Computed values

Calculations on AuAg7 in Pmm2 with MACE-MPA-0 (machine-learned potential) yield a lowest optical phonon at the zone centre (negative if imaginary) of 42.89 cm⁻¹. With r2SCAN+rVV10, we obtain for TlNbOF4 in P21/c a volume of 15.9 Å³ per atom. Calculations on Li2TaNbO6 in R-3 with SevenNet-0 (machine-learned potential) yield a shear modulus (Hill average) of 81.19 GPa, a Young's modulus (Hill average) of 200.5 GPa, an elastic constant C11 of 227.0 GPa, an elastic constant C12 of 47.59 GPa, an elastic constant C13 of 89.35 GPa and an elastic constant C33 of 235.0 GPa. Calculations on Th3O4NH in P3m1 with HSE06 yield a calculated band gap of 4.17 eV. With r2SCAN, we obtain for L12 Ni3Ge in Pm-3m (at 8 GPa) (remark: doubtful) a density of states within about 0.2 eV of the Fermi level of 0.468 states/eV per atom. With PBE, we obtain for Li2InAl in F-43m a net magnetic moment of 0.00 μB per atom. With PBEsol, we obtain for a (0001) slab of Co (about 10 Å thick) a density of states within about 0.2 eV of the Fermi level of 0.989 states/eV per atom, a spin polarisation near the Fermi level of -67.71 % and a largest spin moment on one atom of 1.761 μB. Calculations on the (001) surface of orthorhombic NaBF4 (13.8 Å film) with HSE06@PBE yield a surface electron affinity of 1.03 eV.